Q: What does r2SCAN+rVV10 give for amorphous titanium niobium lead oxide (Nb/(Ti+Nb+Pb) = 0.12, Pb/(Ti+Nb+Pb) = 0.08) (remark: a learned potential made the glass)?
A: The high-frequency dielectric constant is 5.45 and the static dielectric constant is 32.1.

Q: What does r2SCAN+rVV10 give for amorphous Zr53Ti47 oxide (remark: a learned potential made the glass)?
A: The high-frequency dielectric constant is 5.01 and the static dielectric constant is 25.4.